{"formula": "hexagonal CuTi₃N₂", "sg": "P6₃/mmc, No. 194", "xc": "SG4", "unit-cell volume (12 atoms) [Å³]": 135.2}
{"formula": "hexagonal CuBaP", "sg": "P-6m2, No. 187", "xc": "rSCAN", "unit-cell volume [Å³]": 69.50, "number of atoms in the cell": 3}